HSE06 run on Cd1 Cl2 Eu1 O2 Sr1 (space group Cm) finished: computed band-gap energy = 1.4 eV
r2SCAN run on Ba-Y-Pt-Zn compound BaYPt2Zn2 (space group P-3m1) finished: Vzz at the Ba nucleus = -13.2 ×10²¹ V/m², quadrupole asymmetry parameter for barium = 0.00, modulus of the barium nuclear quadrupole coupling e²Qq/h = 75.2 MHz, highest NQR transition frequency for Ba = 37.6 MHz, Vzz at the Y nucleus = 0.84 ×10²¹ V/m², quadrupole asymmetry parameter for yttrium = 0.00
HSE06 run on enstatite (MgSiO3), lithium substitutional on magnesium (Li_Mg), site 8c at 0.14 0.12 0.51 (remark: further charges may be stable) finished: acceptor ionization energy (0/1-) = 1.03 eV, (0/1-) defect level below the bottom of the conduction band = 5.74 eV
r2SCAN+rVV10 run on ZnPdGa2Te5 (zinc palladium gallium telluride) (space group P21) finished: total magnetic moment per atom = 0.0 μB per atom
PBEsol run on SrNiZnGe2 (strontium nickel zinc germanide) (space group I4mm) finished: room-temperature resistivity = 23 micro-ohm cm
r2SCAN run on Nb-Cr-Mn compound Nb3CrMn2 (space group P4/mmm) finished: worst-axis ρ0λ = 12.6 ×10⁻¹⁶ Ω m², spin polarisation of the current = -5 %
r2SCAN run on Y-Ru-Al compound Y8RuAl3 (space group P63mc) finished: modulus of the aluminum nuclear quadrupole coupling e²Qq/h = 3.99 MHz, highest NQR transition frequency for Al = 1.13 MHz
PBEsol run on Nb-Pd compound Nb2Pd (space group Fmmm), -1% biaxial strain in the (100) plane (remark: without LO-TO splitting) finished: highest optical phonon frequency at Γ = 240 cm⁻¹
v2-sregTM run on Fe-Co-Pt-Ni compound Fe4Co4PtNi (space group Amm2) finished: density of states within about 0.2 eV of the Fermi energy = 0.814 states/eV per atom, spin polarization near the Fermi level = -59.59 %, maximum local spin moment = 2.754 Bohr magnetons
PBEsol run on alpha-AgSbS2 (space group C2/c), started as Cc finished: ΔEf = -0.2 eV/atom [lab value: AgSbS2 (phase not stated): formation enthalpy -103 kJ/mol, or -0.267 eV/atom (298 K, EMF)]
LDA run on Pb3 Se1 Sn2 Te4 (space group I4/mmm) finished: C44 = 16.13 GPa, Poisson's ratio (Voigt–Reuss–Hill average) = 0.250, longitudinal sound velocity vl (polycrystalline) = 3.378 km s⁻¹, shear sound speed (polycrystalline) = 1.950 km s⁻¹, elastic Debye temperature θD = 206.4 K
r2SCAN run on Cu2SiS3 (space group Cmc21) finished: heat capacity per unit mass at 300 K = 0.528 J/(g K)